formula & space group & case & functional & remark & result \\
\hline
VCrZn$_{4}$ & F$\bar{4}$3m, no. 216 & - & r2SCAN & - & L* value 79; a* coordinate in CIELAB color space -4; CIELAB b* 1; C* (CIELAB color) 4 \\
C$_{8}$H$_{14}$MgN$_{4}$O$_{8}$ & P2$_{1}$/c, no. 14 & - & r2SCAN+rVV10 shifted to the HSE06 gap & - & refractive index in the long-wavelength limit 1.69; electronic contribution to the dielectric constant 2.86; n at 589 nm 1.73; optical anisotropy Δn in the long-wavelength limit 0.400; birefringence (λ = 589 nm) 0.443; V$_{d}$ 28 \\
Cs$_{2}$HgH$_{2}$Br$_{6}$ & C2/m, no. 12 & - & r2SCAN+rVV10 shifted to the HSE06 gap & - & refractive index in the long-wavelength limit 1.85; electronic contribution to the dielectric constant 3.43; n at 589 nm 1.91; optical anisotropy Δn in the long-wavelength limit 0.147; birefringence (λ = 589 nm) 0.173; direct-transition absorption onset at α = 1 × 10⁴ cm⁻¹ 3.46 eV \\
Ca$_{2}$Bi & I4/mmm, no. 139 & (110) surface, terminated by half a layer of Ca, with CaBi beneath & r2SCAN+rVV10 & - & specific surface energy 0.69 J/m2 \\
CoRhIr2 & Cm & - & HSE06 & - & calculated electronic band gap 0.00 eV \\
Ra$_{3}$In$_{2}$MoO$_{9}$ & P$\bar{3}$m1, no. 164 & - & r2SCAN & - & DOS effective mass m$_{d}$* of the conduction band 8.4 m_e; conduction-band effective DOS at 300 K 6.1e+20 cm^-3; energy offset of the second conduction band from the first 0.13 eV; valence-band hole effective mass 3.0 m_e; m$_{h}$* (DOS) 7.0 m_e; valence band effective density of states N$_{v}$ at 300 K 4.6e+20 cm^-3 \\
AgAlP$_{2}$Se$_{6}$ & C2, no. 5 & hole transport & HSE06 + SOC & - & 900 K Seebeck coefficient when doped to 1e+18 carriers per cubic centimeter 698 μV K⁻¹; 900 K Seebeck coefficient when doped to 1e+19 carriers per cubic centimeter 500 μV K⁻¹; 900 K Seebeck coefficient when doped to 1e+20 carriers per cubic centimeter 310 μV K⁻¹; 900 K Seebeck coefficient when doped to 1e+21 carriers per cubic centimeter 149 μV K⁻¹ \\
AgIn$_{2}$SbTe$_{2}$ & I$\bar{4}$m2, no. 119 & hole transport & r2SCAN + SOC & The undoped crystal's own electrons and holes change the coefficient by 10 μV/K or more up to 10¹⁹ per cm³ at 300 K, up to 10¹⁹ at 600 K and up to 10²⁰ at 900 K, and the second set's often at heavier doping and lower temperature too. Those values, of which some even have their sign reversed, hang on the gap, and on giving electrons and holes the same relaxation time. r2SCAN usually makes a gap too narrow. HSE06 gives these bands a gap of 0.28 eV & 900 K Seebeck coefficient when doped to 1e+18 carriers per cubic centimeter -61 μV K⁻¹; 900 K Seebeck coefficient when doped to 1e+19 carriers per cubic centimeter 29 μV K⁻¹; 900 K Seebeck coefficient when doped to 1e+20 carriers per cubic centimeter 200 μV K⁻¹; 900 K Seebeck coefficient when doped to 1e+21 carriers per cubic centimeter 91 μV K⁻¹ \\
ScPd$_{2}$Ga & P6$_{3}$/mmc, no. 194 & - & r2SCAN & - & elastic shear modulus 35.9 GPa; tensile modulus 98.8 GPa; Poisson's ratio ν 0.38; crystallographic density D$_{x}$ 8.02 g/cm3; bulk modulus B 133 GPa; universal anisotropy index A^U 0.15 \\
amorphous 35.6HfO$_{2}$–14.9Ta$_{2}$O$_{5}$–26.4SrO–23SiO$_{2}$ (mol%) & - & - & r2SCAN+rVV10 & a learned potential made the glass & dens. 6.454 g/cm3; tensile modulus 79.649 GPa; mean cation coordination number 5.831; mean bond distance 2.147 Å; ΔE$_{f}$ -3.333 eV per atom \\
SbTe$_{2}$Se$_{6}$ & C2/m, no. 12 & - & r2SCAN+rVV10 & - & elastic stiffness constant C$_{11}$ 40.9 GPa; elastic stiffness constant C$_{12}$ 22.8 GPa; elastic stiffness constant C$_{13}$ 27.0 GPa; elastic stiffness constant C$_{22}$ 82.7 GPa; elastic stiffness constant C$_{23}$ 20.8 GPa; elastic stiffness constant C$_{33}$ 50.0 GPa \\
YCoZn$_{2}$ & Cmcm, no. 63 & - & r2SCAN & - & elastic stiffness constant C$_{44}$ 41.0 GPa; elastic stiffness constant C$_{55}$ 79.0 GPa; elastic stiffness constant C$_{66}$ 37.9 GPa \\
AgPdSn & Imm2 & - & WC & - & calculated electronic band gap 0.00 eV \\
BaLa2Sc2O7 & P42/mnm & - & r2SCAN & - & vibrational free energy F$_{vib}$ at T = 50 K 54 meV/atom; vibrational free energy F$_{vib}$ at T = 100 K 51 meV/atom; vibrational free energy F$_{vib}$ at T = 200 K 40 meV/atom; vibrational free energy F$_{vib}$ at T = 298 K 20 meV/atom; vibrational free energy F$_{vib}$ at T = 600 K -81 meV/atom; vibrational free energy F$_{vib}$ at T = 1000 K -271 meV/atom \\
Cu2Ge & Pnma & - & linear response in r2SCAN & - & λ 0.58 \\
Ni$_{5}$Al$_{4}$Ge$_{2}$ & P$\bar{3}$m1, no. 164 & (0001) surface, spin polarization neglected & r2SCAN & - & work function φ 5.10 eV \\
ThAu$_{2}$P$_{2}$ & P$\bar{3}$m1, no. 164 & - & r2SCAN & - & volume per atom 20.8 Å³/atom \\
Ge$_{3}$C & P$\bar{4}$m2, no. 115 & - & HSE06 & - & D(E) averaged from about 0.4 eV below to about 0.4 eV above E$_{F}$ 0.040 states/eV per atom \\
Ca(VO)$_{2}$(PO$_{4}$)$_{2}$·4H$_{2}$O & P1, no. 1 & - & r2SCAN+U & - & E above hull 0.0 meV/atom; crystallographic density D$_{x}$ 2.86 g/cm3 \\
CaYNi2In4 & Amm2 & - & r2SCAN & - & product of resistivity and electron mean free path along the least favourable axis 19.6 ×10⁻¹⁶ Ω m² \\
LiMg$_{2}$Ga & Fm$\bar{3}$m, no. 225 & - & HSE06 + SOC & - & intrinsic electrical conductivity divided by the relaxation time at 300 K 280 ×10¹⁸ per Ω m s; intrinsic electrical conductivity divided by the relaxation time at 600 K 290 ×10¹⁸ per Ω m s; intrinsic electrical conductivity divided by the relaxation time at 900 K 300 ×10¹⁸ per Ω m s \\
Fe$_{3}$Rh$_{4}$Si & I4/mmm, no. 139 & - & r2SCAN & - & nearest-neighbour bond length d(Fe–Rh) 2.52 Å; nearest-neighbour bond length d(Rh–Si) 2.52 Å \\
VPt9Zn2 & P4/mmm & - & r2SCAN & - & V-site μ$_{spin}$ magnitude (incl. SOC) 1.09 μB \\
YBi$_{3}$Cr$_{4}$O$_{12}$ & Pm, no. 6 & - & r2SCAN+U & - & first-order pressure coefficient of the electronic gap 8.6 meV/GPa; calculated ∂E$_{g}$/∂(ln V) -1.68 eV; calculated change in the smallest direct energy gap per unit volumetric strain -2.03 eV; relative change in magnetic moment per unit volumetric strain, (dM/M)/(dV/V) 0.25; bulk modulus B 194 GPa \\
Mn3VO6 & Cmc21 & - & HSE06 & - & largest sphere-integrated Mn moment magnitude 4.18 μB \\
Cu$_{2}$SiS$_{3}$ & Cmc2$_{1}$, no. 36 & conduction electrons & r2SCAN + SOC & - & peak relaxation-time-normalized power factor at 300 K 13 ×10¹⁰ W/(m K² s); peak relaxation-time-normalized power factor at 600 K 32 ×10¹⁰ W/(m K² s); peak relaxation-time-normalized power factor at 900 K 47 ×10¹⁰ W/(m K² s) \\
Y2CrVO8 & F222 & - & r2SCAN+U & - & μ_0M_s 0.073 T \\
Mg$_{3}$Sc$_{4}$Ru & P4/mmm, no. 123 & - & r2SCAN & - & volume per atom 21.8 Å³/atom \\
La$_{5}$PbSiO$_{12}$ & C2, no. 5 & - & r2SCAN & - & calculated electronic band gap 0.00 eV \\
CoSi$_{2}$(001)/Si(001) interface, sevenfold-coordinated structure, with Ni substituted for Co & - & 2D concentration of 0.84×10¹⁴ atoms per cm² & r2SCAN & an idealized interface; this method failed its lab check & n-SBH shift relative to the undoped interface -0.02 eV \\
Sr$_{2}$GeO$_{4}$ & P2$_{1}$/c, no. 14 & - & r2SCAN & - & Δa/a (%) per 1% ΔV/V 0.37; relative change in lattice constant b (%) for a volume expansion of 1% 0.28; Δc/c$_{0}$ in percent at a ΔV/V$_{0}$ of 1% 0.36 \\
Zr$_{2}$CoSi$_{2}$ & C2/m, no. 12 & -1% axial strain in the [100] direction & PBEsol & - & lowest ω$_{opt}$(Γ) (< 0 if imaginary) 117.9 cm⁻¹ \\